First-principles data

DFT (r2SCAN) predicts that MnPt2Au6 in No. 12 has a magnitude of the spin contribution to the manganese magnetic moment in the presence of SOC of 4.25 Bohr magnetons.

DFT (r2SCAN) predicts that Sr2Ir5Zn12 in No. 166 has a magnitude of the spin contribution to the iridium magnetic moment in the presence of SOC of 0.00 Bohr magnetons and a net spin moment with SOC of 0.00 μB per formula unit.